Calculated properties

crystal  symmetry  functional  result
MgPd5  P4/mmm  r²SCAN  unit-cell volume 180.6 Å³; number of formula units Z 2
Y3PdZn3Ge2  P-62m  PET-OMat-S (machine-learned potential)  unit-cell volume 179.4 Å³; number of atoms in the cell 9
Ta3V7FeAl  P3m1  r²SCAN  unit-cell volume 172.8 Å³; number of formula units Z 1; volume per atom 14.40 Å³
Ta4C  I41/amd  SOGGA  unit-cell volume 306.0 Å³; number of atoms in the cell 20